At the r²SCAN level, tetragonal barium digermanide [#139] shows a unit cell volume (Z = 2) of 155.5 Å³ and a volume per atom of 25.91 Å³.
At the HSE level, orthorhombic Ba3GeS5 [#62] shows a volume of the conventional unit cell (36 atoms) of 1006 Å³.
At the r2SCAN+rVV10 level, Ba2Ni2Zn [R-3m] shows a volume of the unit cell (hexagonal axes, Z = 3) of 422.4 Å³.
At the r2SCAN+rVV10 level, triclinic C20H24Cl4N2O4Pd [#2] shows a volume of the conventional unit cell (Z = 1) of 549.5 Å³ and a volume per atom of 9.990 Å³.
At the r2SCAN+rVV10 level, monoclinic Cd3HgTeS3 [#8] shows a volume of the unit cell of 436.8 Å³ and a number of formula units Z of 2.
According to GGA-PBEsol, Hf2Mo2TiO10 [R3m] has a cell volume (hexagonal axes, 45 atoms) of 448.8 Å³.
According to r²SCAN, rhombohedral IrLa2Ca [#166] has a volume of the unit cell (hexagonal axes) of 457.3 Å³ and a number of formula units Z of 3.
According to r2SCAN+U, CuNiP2O7 [C2] has a unit-cell volume of 233.9 Å³ and a number of formula units Z of 2.
At the r²SCAN level, ScZnSi [P63/mmc] shows a unit cell volume of 203.2 Å³ and a number of atoms in the cell of 12.
At the r²SCAN level, Er6MnBi2 [P-62m] shows a conventional cell volume (9 atoms) of 249.8 Å³.
According to PW91, cubic BiTlO3 [#221] has a volume of the conventional unit cell (Z = 1) of 79.84 Å³.
According to PET-OMat-S (machine-learned potential), tetragonal SnGaMnCr3 [#99] has a unit cell volume (6 atoms) of 79.75 Å³.